Calculated properties

Within DFT-r2SCAN, K8Na3GaAl4F24 (Pm-3m) is found to have a hole self-trapping energy of 1.99 eV and a depth of the self-trapped hole's level of 3.97 eV.
monoclinic ThB2O5 (P2_1/c) was studied in DFT-r2SCAN, where its hole self-trapping energy equals 0.61 eV and its depth of the self-trapped hole's level equals 2.03 eV.